First-principles data

Compound & Space group & Functional & Result \\
\hline
BiInMoO$_6$ & Pca2$_1$, No. 29 & DFT-r2SCAN & volume of the conventional unit cell 470.5 Å³; number of atoms in the cell 36 \\
KHfBr$_2$Cl & Cmcm, No. 63 & MACE-MPA-0 (machine-learned potential) & volume of the conventional unit cell (20 atoms) 611.3 Å³ \\
BaTi$_5$O$_{11}$ & P2$_1$/c, No. 14 & DFT-r2SCAN & volume of the conventional unit cell 806.5 Å³; number of atoms in the cell 68 \\
Cd$_4$HgTe$_5$ & I$\bar{4}$m2, No. 119 & DFT-r2SCAN & volume of the conventional unit cell 706.1 Å³; number of formula units Z 2 \\